First-principles data

Compound & Symmetry & Theory & Result \\
\hline
CaY3CuAu3Si4 & P63/mmc & PBEsol & volume of the conventional unit cell 474.2 Å³; number of atoms in the cell 24 \\
ZnGa2S2TeSe & P1, triclinic & PBEsol+U & cell volume V (7 atoms) 163.2 Å³; volume per atom 23.31 Å³ \\